Calculated properties

aureolin (K3Co(NO2)6) / r2SCAN+U / asymmetry parameter η of the O EFG tensor 0.60 / modulus of the oxygen nuclear quadrupole coupling e²Qq/h 12.9 MHz / highest O NQR frequency 3.65 MHz